Calculated properties

crystal	symmetry	theory	ΔE_mix vs. P4/nbm SrGaAlTe4 and P4/nbm SrGaAlS4 [meV atom⁻¹]
orthorhombic SrGaAlTe2S2	Pnc2, no. 30	optB88-vdW	49.73